- SiB20P20 (I-4m2): r2SCAN bulk modulus B_0 167 GPa